Crystal	Space group	Functional	Result
RuIrCuSi	F4̄3m, #216	r²SCAN	D(EF) with spin-orbit interaction 1.03 per eV per atom; spin-orbit-corrected cohesive energy E_coh 5.56 eV atom⁻¹
Ca₂MgSn₉	P4/mmm, #123	r²SCAN	D(EF) with spin-orbit interaction 0.34 per eV per atom
MgHfCuAu	F4̄3m, #216	r²SCAN	D(EF) with spin-orbit interaction 0.44 per eV per atom
BiO₂	I4/m, #87	r²SCAN	D(EF) with spin-orbit interaction 0.42 per eV per atom
KCoOsP₂	I4̄m2, #119	r²SCAN	D(EF) with spin-orbit interaction 0.34 per eV per atom; spin-orbit-corrected cohesive energy E_coh 4.57 eV atom⁻¹
La₂VPt₃Si₄	P4̄m2, #115	r²SCAN	D(EF) with spin-orbit interaction 0.24 per eV per atom; spin-orbit-corrected cohesive energy E_coh 5.71 eV atom⁻¹
Mn₂PaSe₆	C2/m, #12	r²SCAN+rVV10	D(EF) with spin-orbit interaction 0.47 per eV per atom
VW₄Cr₅	P4/mmm, #123	r²SCAN	D(EF) with spin-orbit interaction 0.34 per eV per atom; spin-orbit-corrected cohesive energy E_coh 5.14 eV atom⁻¹
CrPd4Au2	P1	r²SCAN	D(EF) with spin-orbit interaction 0.90 per eV per atom
Y₄ScTe₅	I4/m, #87	r²SCAN+rVV10	D(EF) with spin-orbit interaction 0.61 per eV per atom
Hf₂AlB₆	P6/mmm, #191	r²SCAN	D(EF) with spin-orbit interaction 0.15 per eV per atom; spin-orbit-corrected cohesive energy E_coh 6.52 eV atom⁻¹
ScPd₃Au₄	Immm, #71	r²SCAN	D(EF) with spin-orbit interaction 0.42 per eV per atom
CoAuSe₂	R3̄m, #166	r²SCAN	D(EF) with spin-orbit interaction 0.08 per eV per atom
LiPu₂Br₆	P3̄1m, #162	r²SCAN+rVV10	D(EF) with spin-orbit interaction 0.90 per eV per atom
Au₂MnGe	Pmma, #51	r²SCAN	D(EF) with spin-orbit interaction 0.34 per eV per atom
HgInF	P4/nmm, #129	r²SCAN	D(EF) with spin-orbit interaction 0.10 per eV per atom
Ba₆Te₃SeBr₂	C2/m, #12	r²SCAN+rVV10	D(EF) with spin-orbit interaction 0.35 per eV per atom
AgNi₂I₆	P3̄1m, #162	r²SCAN+U+rVV10	D(EF) with spin-orbit interaction 0.60 per eV per atom
Mg₂HfRh₅B₂	P4/mbm, #127	r²SCAN	D(EF) with spin-orbit interaction 0.23 per eV per atom; spin-orbit-corrected cohesive energy E_coh 5.48 eV atom⁻¹
Tl₅PaTe₄	C2/m, #12	r²SCAN+rVV10	D(EF) with spin-orbit interaction 0.13 per eV per atom
ordered PtIn₀.₅Ga₁.₅	Pmc2₁, #26	r²SCAN	D(EF) with spin-orbit interaction 0.32 per eV per atom
K₂Ag₂TeSe₄	C2/m, #12	r²SCAN+rVV10	D(EF) with spin-orbit interaction 0.12 per eV per atom
Na₂CrSb₂S₆	C2/m, #12	r²SCAN	D(EF) with spin-orbit interaction 0.31 per eV per atom
LaPtPO	P4/nmm, #129	r²SCAN	D(EF) with spin-orbit interaction 0.31 per eV per atom; spin-orbit-corrected cohesive energy E_coh 5.89 eV atom⁻¹